DFT results

Within r2SCAN+U, α-NaCuPO4 is found to have a largest spin moment within a sphere of 0.73 μB, a mean spin splitting in the top 1 eV of filled states of 0.013 eV, a mean spin splitting in the bottom 1 eV of empty states of 0.004 eV and a best other order less best altermagnet of 1.9 meV per magnetic atom.
Pd8ZnIn2 in C2/m was studied in r²SCAN, where its states at the Fermi level per eV per atom of its element (Pd 4d) equals 0.30, its states at the Fermi level per eV per atom of its element (Zn 3d) equals 0.005, its states at the Fermi level per eV per atom of its element (In 5s) equals 0.056 and its states at the Fermi level per eV per atom of its element (In 5p) equals 0.31.